Task: estimate the r2SCAN result for Hf24N23 (P31m).
Answer: crystallographic density D_x 13.73 g cm⁻³, E_compound − E_competing phases 32 meV/atom, E_coh per atom 7.45 eV atom⁻¹ and electronic density of states at the Fermi level N(E_F) 0.27 per eV per atom

Task: estimate the rev-vdW-DF2 result for BiHfCl7 (#26).
Answer: crystallographic density D_x 4.05 g cm⁻³ and E_compound − E_competing phases 85 meV/atom

In experiments on TiS (P63/mmc), the density is 4.57 g/cm³ (x-ray).
Q: What does PBEsol give for TiS (P63/mmc)?
A: The crystallographic density D_x is 4.65 g cm⁻³, the E_compound − E_competing phases is 50 meV/atom and the electronic density of states at the Fermi level N(E_F) is 0.64 per eV per atom.

Task: estimate the r2SCAN+rVV10 result for Ag2AuTaTe4 (#111).
Answer: crystallographic density D_x 7.33 g cm⁻³, E_compound − E_competing phases 9 meV/atom and E_coh per atom 3.77 eV atom⁻¹

Task: estimate the r2SCAN+rVV10 result for amorphous Ti0.64Y0.36Ox (remark: a learned potential made the glass).
Answer: mass density ρ_m 4.52 g cm⁻³

Task: estimate the r2SCAN result for BaSr7Ti4Tc4O24 (#47).
Answer: crystallographic density D_x 5.82 g cm⁻³, E_compound − E_competing phases 6 meV/atom and E_coh per atom 6.10 eV atom⁻¹

Q: What does HSE06 give for RbCuMnS2 (#119)?
A: The crystallographic density D_x is 3.980 g cm⁻³, the mean nearest-neighbor separation is 2.656 Å and the mean separation ⟨d⟩ between sulfur and its 4 closest neighbors is 2.440 Å.

Q: What does a learned potential give for amorphous Si0.34Y0.28Ta0.27Al0.11Ox?
A: The dens. is 4.747 g cm⁻³, the total atom concentration is 71.632 atoms/nm³ and the ⟨CN_cation⟩ is 5.209.

Q: What does r2SCAN give for Mg5HgSi (P4/mmm)?
A: The crystallographic density D_x is 4.01 g cm⁻³, the E_compound − E_competing phases is 72 meV/atom, the E_coh per atom is 2.07 eV atom⁻¹ and the electronic density of states at the Fermi level N(E_F) is 0.26 per eV per atom.

Task: estimate the r2SCAN result for Zn2PbSi6As8 (#212).
Answer: crystallographic density D_x 4.59 g cm⁻³, E_compound − E_competing phases 24 meV/atom and E_coh per atom 3.50 eV atom⁻¹

Q: What does r2SCAN give for Y2Ru3Ir (#166)?
A: The crystallographic density D_x is 10.53 g cm⁻³, the E_compound − E_competing phases is 22 meV/atom, the E_coh per atom is 6.17 eV atom⁻¹ and the electronic density of states at the Fermi level N(E_F) is 0.77 per eV per atom.

Task: estimate the r2SCAN+rVV10 result for CoIn2Te4 (#164).
Answer: crystallographic density D_x 6.14 g cm⁻³, E_compound − E_competing phases 71 meV/atom, E_coh per atom 3.17 eV atom⁻¹ and electronic density of states at the Fermi level N(E_F) 0.15 per eV per atom

Q: What does r2SCAN+rVV10 give for amorphous Ge–Sb–Te (11 at.% Ge, 10 at.% Sb and 79 at.% Te) (remark: a learned potential made the glass)?
A: The dens. is 5.655 g cm⁻³, the E-modulus is 20.052 GPa, the mean coordination is 2.510, the bond length (mean) is 2.791 Å and the formation energy per atom is 0.072 eV atom⁻¹.

Task: estimate the r2SCAN+rVV10 result for MgV2Se4 (P21/m).
Answer: crystallographic density D_x 5.22 g cm⁻³, E_compound − E_competing phases 81 meV/atom, E_coh per atom 4.27 eV atom⁻¹ and electronic density of states at the Fermi level N(E_F) 0.25 per eV per atom

Q: What does r2SCAN+rVV10 give for CuPI5 (P1)?
A: The crystallographic density D_x is 4.76 g cm⁻³, the E_compound − E_competing phases is 27 meV/atom, the E_coh per atom is 2.22 eV atom⁻¹ and the electronic density of states at the Fermi level N(E_F) is 0.43 per eV per atom.

Q: What does r2SCAN give for Pd5TlGe (#123)?
A: The crystallographic density D_x is 11.67 g cm⁻³, the E_compound − E_competing phases is -8 meV/atom, the E_coh per atom is 4.15 eV atom⁻¹ and the electronic density of states at the Fermi level N(E_F) is 0.34 per eV per atom.

Q: What does r2SCAN give for BaPd6O12 (C2/m)?
A: The crystallographic density D_x is 6.85 g cm⁻³.

Task: estimate the r2SCAN result for Zr2CrNiIr2Al2 (#115).
Answer: crystallographic density D_x 9.75 g cm⁻³

Task: estimate the r2SCAN result for NiAl3Ge3 (#63).
Answer: crystallographic density D_x 4.53 g cm⁻³, E_compound − E_competing phases 80 meV/atom, E_coh per atom 4.02 eV atom⁻¹ and electronic density of states at the Fermi level N(E_F) 0.23 per eV per atom

Task: estimate the r2SCAN+rVV10 result for amorphous Ge–Si–As–Se (9 at.% Ge, 10 at.% Si, 27 at.% As and 54 at.% Se) (remark: a learned potential made the glass).
Answer: mass density ρ_m 4.05 g cm⁻³

Task: estimate the r2SCAN+D4 result for Sb4Te3 (R-3m).
Answer: crystallographic density D_x 6.61 g cm⁻³, E_compound − E_competing phases 121 meV/atom and electronic density of states at the Fermi level N(E_F) 0.112 per eV per atom

Q: What does r2SCAN give for LiCoSi (#62)?
A: The crystallographic density D_x is 4.79 g cm⁻³, the E_compound − E_competing phases is 161 meV/atom, the E_coh per atom is 3.86 eV atom⁻¹ and the electronic density of states at the Fermi level N(E_F) is 0.25 per eV per atom.

Experiment gives unstrained Nb (Im-3m) a density of 8.55 g/cm³ (annealed sheet).
Q: What does r2SCAN give for niobium (+1.5% uniaxial deformation along [001])?
A: The crystallographic density D_x is 8.527 g cm⁻³, the mean nearest-neighbor separation is 2.865 Å, the shortest bond length from Nb to its first coordination sphere is 2.865 Å, the largest Nb–ligand distance in the first coordination shell is 2.865 Å and the strain averaged over the two transverse directions is -0.497 %.

Q: What does r2SCAN+rVV10 give for KLi2(OH)3 (Cmcm)?
A: The crystallographic density D_x is 1.98 g cm⁻³, the E_compound − E_competing phases is 26 meV/atom and the E_coh per atom is 3.80 eV atom⁻¹.